First-principles data

Formula; Symmetry; Functional; Result
Nb2AuPd3Te12; No. 6; r2SCAN+rVV10; "volume of the conventional unit cell 465.8 Å³; number of atoms in the cell 18"
PdPt2As; Cmcm; DFT-r2SCAN; volume of the conventional unit cell (16 atoms) 257.1 Å³
Zn2Cu2AgAu2; No. 12; DFT-PBEsol; volume of the conventional unit cell (Z = 2) 200.5 Å³
Sn3CuNi3; No. 8; r2SCAN+rVV10; volume of the conventional unit cell (14 atoms) 225.2 Å³
PaPtP; P63/mmc; DFT-PBEsol; "volume of the conventional unit cell 111.5 Å³; number of formula units Z 2"
MnCsSe2; No. 15; r2SCAN+rVV10; volume of the conventional unit cell (16 atoms) 514.4 Å³
TiZrSr2O6; No. 12; rMS-RPBEl; volume of the conventional unit cell (20 atoms) 266.2 Å³
NbW; No. 221; MACE-MPA-0 (machine-learned potential); volume of the conventional unit cell (2 atoms) 34.11 Å³
TaNbCuAl3; R3m; HISS; "volume of the conventional unit cell (hexagonal axes) 267.3 Å³; number of formula units Z 3"
Cu3PtCo3; No. 160; DFT-PBEsol; "volume of the conventional unit cell (hexagonal axes) 246.4 Å³; number of atoms in the cell 21"
FeSi-type RuSi; No. 198; DFT-r2SCAN; volume of the conventional unit cell (Z = 4) 104.4 Å³
GdCsS4; No. 125; r2SCAN+rVV10; "volume of the conventional unit cell 307.3 Å³; number of formula units Z 2"
V3Ti3Al2C4; P3m1; MACE-MPA-0 (machine-learned potential); "volume of the conventional unit cell 141.7 Å³; number of atoms in the cell 12; volume per atom 11.81 Å³"
In5Cu; No. 123; r2SCAN+D3(BJ)-ATM; "volume of the conventional unit cell 136.4 Å³; number of formula units Z 1"
WFePb2O6; No. 225; DFT-r2SCAN; volume of the conventional unit cell (Z = 4) 506.7 Å³
BaAl2TiO6; R32; SevenNet-0+D3(BJ) (machine-learned potential); "volume of the conventional unit cell (hexagonal axes) 323.5 Å³; number of formula units Z 3; volume per atom 10.78 Å³"